Calculated properties

[r2SCAN+rVV10] KAuS (Cmcm): band gap pressure coefficient = -14.4 meV/GPa, computed band gap volume deformation potential = 0.30 eV, computed dE_g^dir/d ln V = -0.37 eV, bulk modulus = 21.0 GPa
[r2SCAN with HSE06 band edges] Ga3O3(PO4) (R3m), Sm on Ga's site, in the growth that favours it most (remark: further charges may be stable): formation energy at the VBM for charge state +2 = 0.33 eV, formation energy at the VBM for charge state +1 = 1.32 eV, formation energy at the VBM for charge state 0 = 2.80 eV
[r2SCAN+rVV10] CsLaGeI6 (P312): average Cs Bader charge = 0.84 e, average La Bader charge = 1.88 e, average Ge Bader charge = 0.80 e, average I Bader charge = -0.59 e
[r2SCAN] Ti3Zn5 (I4/mmm): D(E_F) = 0.40 per eV per atom
[r2SCAN+SOC] CaPtP (P-3m1), neutral P vacancy, 54-atom cell, from the pure elements (remark: doubtful: it includes the strain energy of another functional's geometry): energy of formation = 3.50 eV
[r2SCAN] YSc2Ir (Cmcm): D(E_F) = 1.15 per eV per atom
[r2SCAN] Ca3PtGa3 (C2/m): Ca-3d N(E_F) per eV per Ca atom = 0.41, Pt-5d N(E_F) per eV per Pt atom = 0.23, Ga-4s N(E_F) per eV per Ga atom = 0.033, Ga-4p N(E_F) per eV per Ga atom = 0.81
[PBEsol+U] VGaF3 (Pm-3m), +2% biaxial strain in the (001) plane, other dimensions held: net magnetization = 0.00 μ_B/atom
[r2SCAN] RhAg3Cu4 (P2/m), +0.8% equibiaxial strain in (001): maximum first-shell Ag–neighbour separation r_max = 2.820 Å, relative change in the (001) interplanar spacing = -0.666 %
[r2SCAN] TiPt8 (I4/mmm): ω_p = 5.81 eV, Fermi-surface rms average of v_F = 4.52 ×10⁵ m/s, electrical resistivity times electron MFP = 7.74 ×10⁻¹⁶ Ω m², lowest plasma frequency ω_p = 5.68 eV, ω_p,max = 6.07 eV, product of resistivity and electron mean free path along the most favourable axis = 7.27 ×10⁻¹⁶ Ω m²
[r2SCAN] Pr9Ga4 (I4/m): Ga-site V_zz = 2.14 ×10²¹ V/m², asymmetry parameter of the electric field gradient at Ga = 0.15, Ga quadrupolar coupling magnitude = 8.85 MHz, highest ν_NQR(Ga) = 4.44 MHz
[r2SCAN with spin–orbit coupling] CaSeO4 (I4_1/a), conduction electrons: peak relaxation-time-normalized power factor at 900 K with S at least 100 μV K⁻¹ in absolute value = 15 ×10¹⁰ W/(m K² s)